When Cs3As7 [P1] is calculated with r²SCAN, the unit cell volume is 401.8 Å³, the number of formula units Z is 1 and the volume per atom is 40.18 Å³.
When TaMoS4 [P-6m2] is calculated with PBE+D3(BJ), the unit cell volume is 108.2 Å³ and the number of formula units Z is 1.
When SiGe [R3m] is calculated with LDA, the unit cell volume (hexagonal axes) is 887.8 Å³, the number of formula units Z is 21 and the volume per atom is 21.14 Å³.
When Mg₆Pt₈ZnCd [Cmmm] is calculated with GGA-PBEsol, the unit cell volume (32 atoms) is 491.1 Å³ and the volume per atom is 15.35 Å³.
We ran GGA-PBE on TiRuNiAl [P4mm] and found that its unit cell volume (4 atoms) is 54.37 Å³ and its volume per atom is 13.59 Å³.
When BaP₂ [P6/mmm] is calculated with PET-MAD-S 1.6 (machine-learned potential), the unit cell volume is 73.85 Å³, the number of atoms in the cell is 3 and the volume per atom is 24.62 Å³.
We ran vdW-DF-cx on Zr₂S [P-3m1] and found that its unit cell volume is 59.56 Å³, its number of formula units Z is 1 and its volume per atom is 19.85 Å³.
We ran Stillinger-Weber (force field) on ordered Zn₀.₅Hg₀.₅Se [P3m1] and found that its unit cell volume (8 atoms) is 202.2 Å³.
When tetraberyllium boride (Be₄B) [I4/m] is calculated with r²SCAN, the unit cell volume is 74.80 Å³ and the number of atoms in the cell is 10.
We ran r²SCAN on HfTaZr₂Ge₂ [P4mm] and found that its unit cell volume is 113.3 Å³, its number of formula units Z is 1 and its volume per atom is 18.88 Å³.
When In₃P₂Sb [I-4m2] is calculated with GGA-PBEsol, the unit cell volume is 339.0 Å³ and the number of formula units Z is 2.
We ran GGA-PBEsol on Ba₂AsH [P4/nmm] and found that its unit cell volume (Z = 2) is 219.8 Å³.
When Li4HgSb2 [R-3m] is calculated with r²SCAN, the unit cell volume (hexagonal axes, 21 atoms) is 544.3 Å³.
When MgPt₂In [I4/mmm] is calculated with MACE-MPA-0 (machine-learned potential), the unit cell volume is 135.5 Å³, the number of formula units Z is 2 and the volume per atom is 16.94 Å³.
When Y6Ir5 [I4/mmm] is calculated with r²SCAN, the unit cell volume (Z = 2) is 475.0 Å³.
We ran r²SCAN on BaZnSb₂O₅ [P2₁/c] and found that its unit cell volume (36 atoms) is 735.5 Å³.
When KMn₂O₃(OH) [P2₁/m] is calculated with r2SCAN+U+rVV10, the unit cell volume (16 atoms) is 175.4 Å³.
When Mo₆B₂Ge [P312] is calculated with LDA, the unit cell volume is 130.3 Å³, the number of atoms in the cell is 9 and the volume per atom is 14.48 Å³.
When RuPt2AgAl2 [P-4m2] is calculated with PET-MAD-S 1.6 (machine-learned potential), the unit cell volume (Z = 1) is 106.4 Å³.
When ordered Si₀.₅Ge₂.₅P₄ [Pm] is calculated with LDA, the unit cell volume (14 atoms) is 303.0 Å³.
We ran mBEEF on Zr₂TiSiO₈ [Pm] and found that its unit cell volume (Z = 1) is 144.9 Å³.
We ran r2SCAN+rVV10 on Mg₈MoCd₇Sn₁₆As₃₂ [P-4] and found that its unit cell volume is 1763 Å³ and its number of formula units Z is 1.
When Ti₆CoPd [Pm-3] is calculated with r²SCAN, the unit cell volume (8 atoms) is 122.6 Å³.
When K₂TiTeO₆ [P-31c] is calculated with r2SCAN+rVV10, the unit cell volume (Z = 2) is 290.0 Å³.